Cs₂AlP₃O₁₀ [#14] was studied in DFT (r2SCAN), where its nearest neighbours (P–O) equals 1.48 Å, its nearest neighbours (Al–O) equals 1.86 Å and its nearest neighbours (Cs–O) equals 3.00 Å. Within r2SCAN+rVV10, TlY₂CuTe₄ [#63] is found to have a nearest neighbours (Cu–Te) of 2.62 Å, a nearest neighbours (Y–Te) of 3.02 Å and a nearest neighbours (Tl–Te) of 3.36 Å. Within DFT (r2SCAN), AgSn₂(PO₄)₃ [#148] is found to have a nearest neighbours (P–O) of 1.52 Å, a nearest neighbours (Sn–O) of 2.01 Å and a nearest neighbours (Ag–O) of 2.54 Å. Within r2SCAN+rVV10, MgInCl₃ [#62] is found to have a nearest neighbours (Mg–Cl) of 2.43 Å and a nearest neighbours (In–Cl) of 3.05 Å. Pd₆GeSb₂ [#189] was studied in DFT (r2SCAN), where its nearest neighbours (Pd–Ge) equals 2.52 Å and its nearest neighbours (Pd–Sb) equals 2.65 Å. ScZn₂Si₂ [#12] was studied in DFT (r2SCAN), where its nearest neighbours (Si–Si) equals 2.42 Å, its nearest neighbours (Zn–Si) equals 2.45 Å and its nearest neighbours (Sc–Si) equals 2.81 Å. Within r2SCAN+U, Sr2CoPdO6 [P-1] is found to have a nearest neighbours (Co–O) of 1.87 Å, a nearest neighbours (Pd–O) of 1.98 Å and a nearest neighbours (Sr–O) of 2.49 Å. Within DFT (r2SCAN), MgIn6Sn [P4/mmm] is found to have a nearest neighbours (In–In) of 3.26 Å, a nearest neighbours (In–Sn) of 3.26 Å and a nearest neighbours (Mg–In) of 3.26 Å. Within DFT (r2SCAN), Mg2Pt2Ga [C2/c] is found to have a nearest neighbours (Pt–Ga) of 2.45 Å and a nearest neighbours (Mg–Pt) of 2.76 Å. Within DFT (r2SCAN), Ca₅Zn₂ [#15] is found to have a nearest neighbours (Ca–Zn) of 3.05 Å. NbTe2 [P-6m2] was studied in r2SCAN+rVV10, where its nearest neighbours (Nb–Te) equals 2.80 Å. TiNbTe4 [C2/m] was studied in r2SCAN+rVV10, where its nearest neighbours (Ti–Te) equals 2.77 Å and its nearest neighbours (Nb–Te) equals 2.80 Å. Na2Cu(CO3)2·3H2O [P21/c] was studied in r2SCAN+U+rVV10, where its nearest neighbours (H–O) equals 0.97 Å, its nearest neighbours (C–O) equals 1.25 Å, its nearest neighbours (Cu–O) equals 1.95 Å and its nearest neighbours (Na–O) equals 2.32 Å. Ca₅Ir₁₉Si₁₂ [#189] was studied in DFT (r2SCAN), where its nearest neighbours (Ir–Si) equals 2.33 Å, its nearest neighbours (Ca–Si) equals 3.02 Å and its nearest neighbours (Ca–Ir) equals 3.06 Å. Within DFT (r2SCAN), La₂Rh₂Sb [#71] is found to have a nearest neighbours (Rh–Rh) of 2.77 Å, a nearest neighbours (Rh–Sb) of 2.79 Å and a nearest neighbours (La–Rh) of 2.97 Å. La₃Ni₂Sn₄ [#12] was studied in DFT (r2SCAN), where its nearest neighbours (Ni–Sn) equals 2.59 Å, its nearest neighbours (La–Ni) equals 2.97 Å and its nearest neighbours (La–Sn) equals 3.30 Å.